Computed values

Al3Cu2Ni (space group P4/mmm, no. 123) | r²SCAN | C11: 190 GPa | C12: 129 GPa | C13: 134 GPa | C33: 181 GPa | C44: 122 GPa | C66: 113 GPa
Zr2Mg3 (space group R-3m, no. 166) | r²SCAN | C11: 106 GPa | C12: 32.5 GPa | C13: 23.6 GPa | C33: 123 GPa | C44: 20.4 GPa | C14: -25.8 GPa